Computed values

DFT (r2SCAN) predicts that ZrTaONS₂ (space group P2₁) has a mass density of 6.77 g/cc, an energy relative to the most stable decomposition products of 74 meV atom⁻¹ and a cohesive energy per atom of 6.47 eV per atom.
r2SCAN with HSE06 band edges predicts that C on P's site in Cd2GeSiP4 (space group I-4) (in the growth that favours it most) has a formation energy (E_F = E_g/2) of 2.01 eV.
PET-OMat-S (machine-learned potential) gives Mg₃RuAu₂ (space group P4/mmm) (remark: without LO-TO splitting) a top zone-centre optical mode of 320 cm⁻¹.
r2SCAN+rVV10 gives the (1 0 1) surface of BaLaCuSe₃ (space group Pnma) (top layer Cu, then a half layer of Se and Se) a position of filled surface states above the valence band edge of 0.54 eV and a mean in-plane tensile surface stress of 0.6 N/m.
DFT-PBEsol gives Ti₃AlN (space group Cmcm) a heat of formation of -1.08 eV per atom.
r2SCAN+rVV10 predicts that K2TlGdI6 (space group C2) has a m_e* (DOS) of 27 mₑ, a conduction-band effective DOS at 300 K of 3.4e+21 per cm³, a spacing of the two lowest conduction bands in the spin channel of the CBM of 0.03 eV, a ΔE from CBM to opposite-spin CBM of 0.86 eV, a hole mass of 2.8 mₑ and a hole DOS mass m_dh of 4.0 mₑ.
r2SCAN+U gives ZnV₃O(PO₄)₃ (space group P2₁/m) an E_above_hull of 70 meV atom⁻¹ and a mass density of 3.70 g/cc.
DFT (r2SCAN) gives CaMgPt₂Si₂ (space group P3̄m1) a real relative permittivity (n² − k²) at 633 nm of -4.6 and an ε_2 at 633 nm of 8.6.
DFT (r2SCAN) predicts that Y₄O₄S₃ (space group Amm2) has a mass-specific isochoric heat capacity at 298 K of 0.446 J/g·K.
DFT (r2SCAN) gives SrNiAl2 (space group Cmcm) a mean atomic volume of 20.8 Å³ per atom.
DFT (r2SCAN) gives Ca₂PdIrIn (space group Pmmn) ((2,2) superlattice) a mean separation ⟨d⟩ between palladium and its 3 closest neighbors of 2.704 Å.
SevenNet-l3i5 (machine-learned potential) predicts that Mg₂ZnAl (space group P6₃/mmc) has a mean atomic volume of 19.2 Å³ per atom.
r2SCAN and r2SCAN+rVV10 gives WMoSe4 (space group P-6m2) a high-frequency dielectric constant of 12.3, an ionic dielectric constant of 0.22, a refractive index n of 3.51, a birefringence of 1.338, a reflectivity below the band gap of 0.309 and an electronic part of the polarisability (α_el) of 23.4 Å³ per formula unit.
DFT (r2SCAN) gives NaSmS2 (space group R-3m) a Froehlich coupling parameter of the electron polaron of 1.92, a stabilisation energy of the electron polaron of 73 meV, an electron polaron effective mass of 0.81 mₑ and a mean LO phonon frequency ω_LO of 37 meV.
evGW0 from r2SCAN predicts that Be₂PN₃ (space group Cmc2₁) has a minimum direct band gap (evGW0) of 7.51 eV.
r2SCAN with HSE06 band edges predicts that Al on N's site in Al17O21N3 (space group P1) (site 1a at 0.48 0.24 0.51, in the growth that favours it most) has a defect formation energy at the valence band maximum (q = +1) of 3.95 eV, a defect formation energy at the valence band maximum (q = 0) of 8.50 eV, a defect formation energy at the valence band maximum (q = -1) of 13.72 eV and a defect formation energy at the valence band maximum (q = -2) of 19.16 eV.
Experiment gives unstrained Ag2ZnSiS4 (monoclinic, Pc) a band gap of 3.28 eV (direct). DFT-PBEsol gives Ag2ZnSiS4 (space group I-4) (-1.5% biaxial strain in the (001) plane) a calculated band gap of 1.62 eV.
DFT (r2SCAN) gives Ca₂Ni₂Al₃ (space group C2/m) a Ni 3d electron count per atom (filled states) of 9.0, an occupied Ni 3d band center relative to the Fermi level of -1.95 eV, an Al 3p electron count per atom (filled states) of 2.7 and an occupied Al 3p band center relative to the Fermi level of -2.78 eV.
DFT-PBEsol gives RuFeO₃ (space group Amm2) (remark: not the ground state) a B_0 of 138 GPa.
DFT (r2SCAN) gives BaSeO₄ (space group P2₁/c) a r.m.s. amplitude of vibration of barium parallel to the a axis at 298 K of 0.100 Å, a u_rms(Ba) along b at 298 K of 0.096 Å, an rms vibrational amplitude of barium in the c direction at 298 K of 0.094 Å, a r.m.s. amplitude of vibration of selenium parallel to the a axis at 298 K of 0.091 Å, a u_rms(Se) along b at 298 K of 0.093 Å and an rms vibrational amplitude of selenium in the c direction at 298 K of 0.091 Å.
DFT (r2SCAN) gives the (2 1 1) surface of Ti₃AuH₃ (space group Pm3̄n) (top layer TiH, then TiAuH) a displacement of surface titanium atoms away from the middle of the slab of -0.29 Å and a displacement of surface hydrogen atoms away from the middle of the slab of 0.22 Å.
optPBE-vdW predicts that AlNbO₄ (space group P2₁2₁2) (biaxially strained by +1% in the (100) plane, cell otherwise fixed) has a total energy per atom referenced to zero strain of 2.737 meV atom⁻¹ and a mean in-plane stress (negative in compression) of 4.609 GPa.
DFT (r2SCAN) predicts that BiSc₂NpO₈ (space group Cmmm) has an E_above_hull of 77 meV atom⁻¹, a cohesive energy per atom of 5.96 eV per atom, a mass density of 6.90 g/cc and a SOC-corrected formation energy of -2.819 eV per atom.
HSE06+SOC gives negative charge carriers (e⁻) in Si₅O(PO₄)₆ (space group R3̄) a maximum S²σ/τ at 300 K of 3.1 ×10¹⁰ W/(m K² s), a maximum S²σ/τ at 600 K of 8.5 ×10¹⁰ W/(m K² s) and a maximum S²σ/τ at 900 K of 15 ×10¹⁰ W/(m K² s).
r2SCAN+rVV10 gives YHCl₂ (space group P6₃/mmc) an E_above_hull of 0.0 meV atom⁻¹, a cohesive energy per atom of 4.44 eV per atom and a mass density of 3.43 g/cc.
DFT (r2SCAN) predicts that a neutral Se vacancy (VSe) in Y₄AsSe₃ (space group Pm3̄m) (Se-rich limit) has a formation energy before relaxation of 4.42 eV.
DFT (r2SCAN) predicts that SrHg2In2 (space group I4/mmm) has a mean atomic volume of 27.3 Å³ per atom.
DFT-PBEsol gives K₂TlPO₄ (space group Imm2) a mean atomic volume of 17.1 Å³ per atom.
hybrid DFT (HSE06) predicts that MoSiGe (space group P3₂12) (biaxially strained by +0.75% in the (0001) plane) has an ε_⊥ (normal to the (0001) plane) of -0.443 %.
r2SCAN+U+rVV10 gives TlAg₂MnBr₆ (space group R3) an average QTAIM atomic volume of Tl of 31.1 Å3, an average QTAIM atomic volume of Ag of 18.7 Å3, an average QTAIM atomic volume of Mn of 12.6 Å3 and an average QTAIM atomic volume of Br of 33.5 Å3.
DFT (r2SCAN) predicts that 119Sn Mössbauer spectroscopy of Y₄InSnN₂ (space group P6̄m2) has a δ(Sn) relative to CaSnO₃ or SnO₂ of 2.19 mm/s, a ΔE_Q(Sn) of 2.97 mm/s, a V_zz at the Sn nucleus of -35.8 ×10²¹ V/m² and a quadrupole asymmetry parameter for tin of 0.00.
DFT (r2SCAN) gives CaSc₅Au₆ (space group Immm) a reflectance trough wavelength of 490 nm and a reflectivity at the dip wavelength of 27 %.